Formula; Functional; Steric and strain contribution to the energy [eV per dimer]; Ionization energy [eV]
H2N–Si(O)–NH–Si–NH2 dimers at +1% strain; DFT (PBE); 0.42; 3.62
oxygen-bridged dimer of Si (left) and Si(NH) (right), each capped with fluorine, subjected to −1% strain; DFT (PBE); 0.70; 6.02
O-bridged Si dimer terminated by Br (left) and F (right); DFT (PBE); 0.16; 5.77